Simulation summary

According to r²SCAN+rVV10, ZnK₂Te₂(110) surface [Ibam, no. 72] has a specific surface energy of 0.3 J/m2.
According to HSE06, CoZrSi(001) surface [Pnma, no. 62] (14.1 Å film) (remark: doubtful: it includes the strain energy of another functional's geometry) has a specific surface energy of 2.8 J/m2.
According to r2SCAN, ABW-type LiZnPO₄·H₂O(110) surface (terminated by a half-occupied layer of Li₂H₄ over O) has a specific surface energy of 0.5 J/m2.
At the r²SCAN+rVV10 level, PbFrAt₃(11-23) surface [R-3c, no. 167] shows a specific surface energy of 0.2 J/m2.
At the r²SCAN+D4 level, HfAsSe(001) surface [Immm, no. 71] shows a specific surface energy of 0.8 J/m2.
At the r²SCAN+U level, V₃BaO₈(001) surface [P2₁/m, no. 11] (terminated by O over O and V) shows a specific surface energy of 0.5 J/m2.
According to r2SCAN, the (010) surface of La2Lu(BO3)3 [P21/c] has a specific surface energy of 1.0 J/m2.
At the r²SCAN+SOC level, SnZnCs₂Te₄(100) surface [I-42m, no. 121] (9.0 Å film) (remark: doubtful: it includes the strain energy of another functional's geometry) shows a specific surface energy of 0.2 J/m2.
At the r²SCAN+rVV10 level, Mo₃KTe₃(21-30) surface [P6₃/m, no. 176] (terminated by Te over a half-occupied layer of Mo₂Te₄, K, 2 Mo, Te and 2 Mo) shows a specific surface energy of 0.3 J/m2.
According to r2SCAN, 6H-IrSrO₃(110) surface [C2/c, no. 15] has a specific surface energy of 1.1 J/m2.
According to r2SCAN, Hf₂CdO₅(10-1) surface [Cc, no. 9] (remark: may be polar) has a specific surface energy of 1.3 J/m2.
At the r2SCAN level, GaFe₂LaCa₂O₈(001) surface [Pm, no. 6] shows a specific surface energy of 1.2 J/m2.
According to PET-OMat-S+D3(BJ) (machine-learned potential), Al₂In₃P₂As₃(100) surface [Imm2, no. 44] (6.2 Å film) has a specific surface energy of 0.8 J/m2.
According to r²SCAN+rVV10, K₄SrC₃N₆(100) surface [Im-3m, no. 229] has a specific surface energy of 0.7 J/m2.
According to r2SCAN, Mn₂PrSi₂(101) surface [I4/mmm, no. 139] (terminated by a half-occupied layer of Pr over Mn) has a specific surface energy of 1.6 J/m2.
At the r2SCAN level, Bi₂Ra₄O₉(001) surface [P-1, no. 2] shows a specific surface energy of 0.8 J/m2.